First-principles data

Crystal & Space group & Theory & Remark & Magnetic moment [μB/formula unit] \\
\hline
KCuPtS$_{3}$ & Cmcm & DFT-HSE06 & - & 0.00 \\
CsC$_{7}$P & C2/m & r2SCAN+rVV10 & - & 0.00 \\
FeSi-type OsSi & P213 & r2SCAN+rVV10 & - & 0.00 \\
GdPt$_{2}$Zn$_{3}$ & P6/mmm & DFT-r2SCAN & the magnetic order is undecided & 7.54 \\